{"compound": "chalcopyrite BeGeN₂", "system": "(110) face", "method": "r2SCAN meta-GGA", "surface energy per unit area [J m-2]": 2.3}
{"compound": "tetragonal TaZnAl₂", "space_group": "I4/mmm, No. 139", "method": "r2SCAN meta-GGA", "mean density of states in a window of roughly ±0.2 eV centred on E_F [states/eV per atom]": 0.371, "Fermi-surface average of v_F [10⁵ m/s]": 5.209, "shear modulus (VRH average) [GPa]": 95.04, "VRH Young's modulus [GPa]": 233.2, "C11 [GPa]": 220.6, "C12 [GPa]": 141.4}
{"compound": "monoclinic CsInF₄·2H₂O", "space_group": "C2/c, No. 15", "method": "r2SCAN meta-GGA", "hole effective mass at 17 degrees from the direction perpendicular to the bc plane [m_e]": 4.5, "hole effective mass along [010] [m_e]": 15, "m_h* (17° from c) [m_e]": 28}
{"compound": "tetragonal Hf₂MoRu", "space_group": "P4/mmm, No. 123", "method": "r2SCAN meta-GGA", "mean net atomic charge of Hf from Bader analysis [e]": 1.31, "mean net atomic charge of Mo from Bader analysis [e]": -1.05, "mean net atomic charge of Ru from Bader analysis [e]": -1.57}
{"compound": "Rb2LaAtO6", "space_group": "R-3m", "method": "r2SCAN meta-GGA", "energy above the ground-state hull [meV atom⁻¹]": 53, "crystal density [g/cm3]": 5.39, "formation enthalpy with spin-orbit coupling [eV atom⁻¹]": -1.554}
{"compound": "rhombohedral Sc₂Ni₃Rh", "space_group": "R3̄m, No. 166", "method": "r2SCAN meta-GGA", "reflectivity at 450 nm [%]": 59, "reflectivity at 550 nm [%]": 64, "reflectivity at 633 nm [%]": 66, "reflectivity at 650 nm [%]": 66}
{"compound": "cubic TaRe₂Si", "space_group": "Fm3̄m, No. 225", "method": "r2SCAN meta-GGA", "K_0 [GPa]": 299}
{"compound": "trigonal ordered W₀.₅Mo₀.₅S₂", "space_group": "P3̄m1, No. 164", "system": "(0001) face, top layer S, then Mo, S, S and W, from the bulk band edges", "method": "r2SCAN+rVV10", "surface ionization energy [eV]": 5.4}
{"compound": "alpha-Al₂O₃", "system": "aluminum-site calcium next to the copper interstitial (Ca_Al–Cuᵢ)", "method": "PBE0", "(+2/+1) charge transition level above the VBM [eV]": 1.56, "(+1/0) charge transition level above the VBM [eV]": 3.50}
{"compound": "orthorhombic Sc₂ZrRh₃Ge₃", "space_group": "Amm2, No. 38", "method": "r2SCAN meta-GGA", "imaginary part of the interband dielectric function at 0.5 eV": 25, "imaginary part of the interband dielectric function at 0.75 eV": 21, "imaginary part of the interband dielectric function at 1 eV": 23, "imaginary part of the interband dielectric function at 1.25 eV": 25, "imaginary part of the interband dielectric function at 1.5 eV": 21, "imaginary part of the interband dielectric function at 2 eV": 15}
{"compound": "HgCdOSe", "space_group": "Pca21", "system": "electrons", "method": "HSE06 + spin-orbit coupling", "maximum power factor divided by relaxation time at 600 K with a Seebeck coefficient magnitude of at least 100 μV/K [×10¹⁰ W/(m K² s)]": 2.1, "maximum power factor divided by relaxation time at 900 K with a Seebeck coefficient magnitude of at least 100 μV/K [×10¹⁰ W/(m K² s)]": 4.3}
{"compound": "VFeRhIr", "space_group": "I-4m2", "method": "r2SCAN meta-GGA", "ω_p [eV]": 4.72, "√⟨v_F²⟩ [×10⁵ m/s]": 3.97, "ρ_0λ product [×10⁻¹⁶ Ω m²]": 9.18, "ω_p,min [eV]": 4.63, "maximum Drude plasma frequency [eV]": 4.89, "resistivity scaling figure of merit ρλ for the best axis [×10⁻¹⁶ Ω m²]": 8.62}
{"compound": "hexagonal K₆Na₃GaP₄", "space_group": "P6₃/mmc, No. 194", "method": "r2SCAN+rVV10", "mean atomic volume [Å^3/atom]": 26}
{"compound": "Zr5Hg2In", "space_group": "I4/mmm", "method": "r2SCAN meta-GGA", "K_0 [GPa]": 104}
{"compound": "B2 YMg", "space_group": "Pm3̄m, No. 221", "method": "PBE+D3", "cell parameter a [angstrom]": 3.747, "expt.": "a = 3.8 Å (cubic, phase in as-cast multiphase Mg-Ca-Mn-Zr-Y alloy, XRD)"}
{"compound": "orthorhombic In₄Bi₃", "space_group": "Cmcm, No. 63", "method": "r2SCAN+rVV10", "formation energy from the elements [eV atom⁻¹]": 0.0}